Calculated properties

Calculations on PbSnS₂ [R3̄m, #166] with G₀W₀@HSE06 with spin-orbit coupling yield an E_inv (G0W0, negative for inverted bands) of 0.43 eV, an energy margin of the class assignment at the G0W0 level of 0.43 eV and a persistent inversion energy in the single-shot GW approximation of 0.43 eV.
With G₀W₀@HSE06 with spin-orbit coupling, we obtain for GaAsSe [R3̄m, #166] an E_inv (G0W0, negative for inverted bands) of 1.35 eV and an energy margin of the class assignment at the G0W0 level of 1.35 eV.